HfPtS4 (space group P2/m)
functional: PBE+D3(BJ)
unit cell volume (6 atoms): 119.1 Å³
volume per atom: 19.84 Å³

Ag$_8$GeS$_6$ (space group Pna2$_1$)
functional: OFR2
remark: it relaxed far from the starting structure
unit cell volume (60 atoms): 1171 Å³

ReAu$_2$Br$_6$ (space group I4/m)
functional: r2SCAN+rVV10
unit cell volume (Z = 2): 543.1 Å³

VKCs$_2$I$_6$ (space group C2/m)
functional: r2SCAN+U+rVV10
unit cell volume: 875.0 Å³
number of formula units Z: 2

ordered Ba$_{0.5}$Ca$_{0.5}$CuP (space group P$\bar{3}$m1)
functional: r²SCAN
unit cell volume (6 atoms): 124.1 Å³

Fe$_2$B$_7$ (space group Pbam)
functional: r²SCAN
unit cell volume (Z = 8): 514.8 Å³
volume per atom: 7.150 Å³

NiTeCl (space group P4$_2$/mmc)
functional: r²SCAN
unit cell volume (Z = 4): 273.0 Å³

Mo$_3$V$_2$ (space group Fmmm)
functional: HISS
unit cell volume: 284.7 Å³
number of atoms in the cell: 20

PtFe (space group R$\bar{3}$m)
functional: LDA
unit cell volume (hexagonal axes): 78.72 Å³
number of formula units Z: 3

AlIr$_2$HfSr (space group I$\bar{4}$m2)
functional: LDA
unit cell volume (10 atoms): 198.2 Å³

CuSnO2 (space group P63/mmc)
functional: LDA
remark: doubtful
unit cell volume (8 atoms): 100.1 Å³

GaIr$_3$YSi (space group C2/m)
functional: GGA-PBEsol
unit cell volume: 391.4 Å³
number of formula units Z: 4
volume per atom: 16.31 Å³

InAcLa$_2$ (space group P4/mmm)
functional: r2SCAN+rVV10
unit cell volume: 269.6 Å³
number of formula units Z: 2

PtRhV$_2$H (space group P4/mmm)
functional: r²SCAN
unit cell volume: 57.20 Å³
number of formula units Z: 1

YTaBr7Cl (space group P1)
functional: LDA
remark: doubtful: the cell may not be fully relaxed
unit cell volume: 276.0 Å³
number of formula units Z: 1

LiIn₂AsS₂ (space group I-4m2, tetragonal)
functional: GGA-PBEsol
unit cell volume: 290.7 Å³
number of atoms in the cell: 12
volume per atom: 24.23 Å³

TlBaSb (space group P6$_3$mc)
functional: PET-OMat-S (machine-learned potential)
unit cell volume: 241.6 Å³
number of atoms in the cell: 6

BeSiO3 (space group P42/ncm)
functional: HSE
unit cell volume: 172.2 Å³
number of atoms in the cell: 20
volume per atom: 8.610 Å³

Ga$_5$Ba$_4$LiSe$_{12}$ (space group P$\bar{4}$2$_1$c)
functional: revPBE+D3
unit cell volume (Z = 2): 1188 Å³

baddeleyite-type TiO2 (space group P21/c)
functional: GGA-PBEsol
unit cell volume (12 atoms): 114.9 Å³

NiTiB (space group Cmcm)
functional: r2SCAN+rVV10
unit cell volume: 123.9 Å³
number of formula units Z: 4

Ru$_2$BaS$_4$O$_2$ (space group C2)
functional: MACE-MPA-0 (machine-learned potential)
remark: doubtful: it relaxed to a cell whose proportions differ from the given one's by over 8%
unit cell volume (Z = 2): 372.7 Å³

Ru$_3$NbTaTi (space group Pmm2)
functional: r²SCAN
unit cell volume: 183.9 Å³
number of atoms in the cell: 12
volume per atom: 15.32 Å³

Mn$_5$B$_2$As (space group I4/mcm)
functional: r²SCAN
unit cell volume (Z = 4): 340.5 Å³